DFT results

When Cd4HgTe5 (R3m) is calculated with DFT (PBEsol), the conventional cell volume (hexagonal axes) is 1027 Å³, the number of formula units Z is 3 and the volume per atom is 34.23 Å³.